{"formula": "CuPbAsO4", "sg": "P-1, #2", "case": "(001) in-plane biaxial strain of +1.5%", "xc": "DFT-r2SCAN", "remark": "without LO-TO splitting", "highest Γ-point phonon frequency [cm^-1]": 810}
{"formula": "Cr2TiO5", "sg": "Cmcm, #63", "xc": "r2SCAN+U", "chromium site moment [Bohr magnetons]": 2.40, "titanium site moment [Bohr magnetons]": 0.09}
{"formula": "La2Sc", "sg": "Cmcm, #63", "xc": "DFT-PBEsol", "volume per atom [Å3/atom]": 31}
{"formula": "GeSi2", "sg": "Imma, #74", "case": "[010] axis strained uniaxially by +1%", "xc": "TASK", "calculated VBM–CBM gap [eV]": 0.9}